geikielite (MgTiO3) [R-3], holes / PBEsol on HSE06 bands+SOC (remark: At their thermal speed the carriers would travel less than 0.5 nm between collisions, so transport in bands, which the calculation assumes, doesn't hold) / transport effective mass along the a axis at 300 K: 3.6 m_e / conductivity effective mass m*σ along c (T = 300 K): 4.5 m_e